ZrAg5 (P4/mmm); vdW-DF2; average volume per atom: 21 Å^3/atom
K2RuONCl5 (Pnma); r2SCAN meta-GGA; formation energy: -1.3 eV atom⁻¹
CdSe(0001) with a Lu3Si5 overlayer; r²SCAN with HSE06 band edges (remark: this method failed a lab check: a barrier's change between two contacts on one III–V crystal; this method failed a lab check: a barrier's change between two nitrides or other such compounds on Si or Ge); electron injection barrier: 0.17 eV; hole injection barrier: 1.25 eV
Y3Ge5 (Fdd2); r2SCAN meta-GGA; resistivity ρ at 300 K: 120 μΩ·cm
NaP15 (P-1); r²SCAN+rVV10; bulk modulus: 26 GPa
Hf6CN (P-31c); r2SCAN meta-GGA; average volume per atom: 18 Å^3/atom
MgTiRh (P4/nmm); r2SCAN meta-GGA; modulus of rigidity (G): 68.2 GPa; E: 167 GPa; Poisson's coefficient ν: 0.22; mass density: 5.97 g/cm^3; B: 95.2 GPa; universal anisotropy: 0.36
LiSrP (Cmcm); DFT (PBEsol); average volume per atom: 22 Å^3/atom
Pb2Cd2SSe3 (Pm); rev-vdW-DF2; lowest zone-centre optic mode frequency (negative when imaginary): 33.40 1/cm
Y2ZnGa2 (C2/m); r2SCAN meta-GGA (remark: metallic, and in good metals electrons carry most of the heat); B/G: 1.38; speed of longitudinal sound waves: 5.05 km s⁻¹; transverse sound velocity: 3.07 km s⁻¹; average speed of sound: 3.39 km s⁻¹; Debye temperature θ_D: 364 K; minimum lattice thermal conductivity: 0.81 W m⁻¹ K⁻¹
Ba2Ca2As2O (I4/mmm), mobile electrons; r²SCAN + SOC (remark: The undoped crystal's own electrons and holes change the coefficient by 10 μV/K or more up to 10¹⁸ per cm³ at 900 K, and the second set's often at heavier doping and lower temperature too. Those values hang on the gap, and on giving electrons and holes the same relaxation time. r2SCAN usually makes a gap too narrow. HSE06 gives these bands a gap of 0.97 eV); thermopower at 300 K for a doping level of 1e+18 cm⁻³: -350 μV K⁻¹; thermopower at 300 K for a doping level of 1e+19 cm⁻³: -167 μV K⁻¹; thermopower at 300 K for a doping level of 1e+20 cm⁻³: -52 μV K⁻¹
Sr3SnAs4 (Pnma), Te on As's site, site 4c at 0.02 0.25 0.39, in the growth that favours it most; r²SCAN+rVV10 with HSE06 band edges (remark: further charges may be stable); ΔH_f (E_F = E_VBM + E_g/2): 0.90 eV
ScSbS3 (Pnma); r²SCAN+rVV10; modulus of rigidity (G): 24 GPa; E: 59 GPa
UFeAl2 (Cmcm); r2SCAN meta-GGA; formation energy: -0.3 eV atom⁻¹
Sr4Pd (Pm-3m); r2SCAN meta-GGA; V_zz(Pd): 0.00 ×10²¹ V/m²
YbSi3 (I4/mmm); r2SCAN meta-GGA; reflectivity (450 nm): 59 %; reflectivity (550 nm): 63 %; reflectivity (633 nm): 63 %; reflectivity (650 nm): 63 %
Zr2VAl3 (R-3m), +2.4% uniaxial strain along [0001], other dimensions held; DFT-LDA; net magnetic moment μ: 0.0 μ_B/atom
Mg3WO6 (R-3); r2SCAN meta-GGA; frequency of the highest phonon mode: 864 1/cm; average phonon frequency: 386 1/cm; Debye temperature from the mean phonon frequency: 740 K; largest phonon band gap: 53 1/cm; zero-point vibrational energy: 71.7 meV/atom; c_v at 298 K: 0.525 kJ/(kg K)
SiC (P3m1), Si vacancy, site 1b at 1/3 2/3 0.2, in the growth that favours it most; r²SCAN with HSE06 band edges; ΔH_f (E_F = E_VBM + E_g/2): 5.85 eV
Cu4Te5O12Cl4 (P4/n); HSE06 hybrid DFT; maximum magnitude of the atomic-sphere moment μ(Cu): 0.72 Bohr magnetons
Sr3PdPt8 (R-3m); r2SCAN meta-GGA; average volume per atom: 19 Å^3/atom
amorphous Ti0.6Ga0.4O1.1N0.47 on GaN; dielectric-dependent PBE0 (remark: a learned potential made the glass); calculated forbidden gap width of the dielectric: 3.640 eV
LaAl3 (Pmmn); DFT (PBEsol); average volume per atom: 22 Å^3/atom
AmOF (R-3m); r²SCAN shifted to the HSE06 gap; E_onset (direct absorption, α = 1/μm): 3.52 eV; calculated absorption edge offset above E_g: 0.00 eV; E_onset (direct absorption, α = 10/μm): 3.77 eV; direct contribution to the absorption coefficient at 589 nm: 0.00 per μm; ideal solar cell efficiency for a 0.5 μm thick absorber with direct absorption only: 1.2 %